Computed values

We ran r2SCAN+rVV10 on CaPb5Te6 [C2/m] and found that its normalized first moment of the occupied Te 5p projected density of states about the VBM is -1.88 eV.
We ran r2SCAN+rVV10 on TlAg2AuBr6 [P1] and found that its normalized first moment of the occupied Au 5d projected density of states about the VBM is -4.43 eV, its Br 4p PDOS per atom integrated over occupied states is 5.4 and its normalized first moment of the occupied Br 4p projected density of states about the VBM is -2.49 eV.
We ran r2SCAN+rVV10 on Cs3Sn2Br4Cl3 [Immm] and found that its normalized first moment of the occupied Br 4p projected density of states about the VBM is -3.39 eV, its Cl 3p PDOS per atom integrated over occupied states is 5.6 and its normalized first moment of the occupied Cl 3p projected density of states about the VBM is -3.98 eV.
We ran r2SCAN+U on CsCe2Br7 [Pnma] and found that its normalized first moment of the occupied Br 4p projected density of states about the VBM is -2.29 eV.
When Cs2HfSeS2 [Cmcm] is calculated with r2SCAN+rVV10, the normalized first moment of the occupied S 3p projected density of states about the VBM is -1.88 eV.
When Rb2Ce2Te5 [Cmce] is calculated with r2SCAN+rVV10, the normalized first moment of the occupied Te 5s projected density of states about the VBM is -10.33 eV, the Te 5p PDOS per atom integrated over occupied states is 4.5 and the normalized first moment of the occupied Te 5p projected density of states about the VBM is -1.93 eV.
We ran r2SCAN+U+rVV10 on MnIn2SnI6 [R3] and found that its normalized first moment of the occupied Sn 5s projected density of states about the VBM is -5.52 eV, its Sn 5p PDOS per atom integrated over occupied states is 1.7, its I 5p PDOS per atom integrated over occupied states is 5.3 and its normalized first moment of the occupied I 5p projected density of states about the VBM is -2.08 eV.
We ran r2SCAN+rVV10 on C15H18Cl2S2 [C2/c] and found that its normalized first moment of the occupied Cl 3p projected density of states about the VBM is -2.98 eV.
When Cs2MnSiSe4 [Fddd] is calculated with r2SCAN+rVV10, the normalized first moment of the occupied Se 4p projected density of states about the VBM is -2.25 eV.
When TlYP2S6 [P21] is calculated with r2SCAN, the normalized first moment of the occupied S 3p projected density of states about the VBM is -2.49 eV.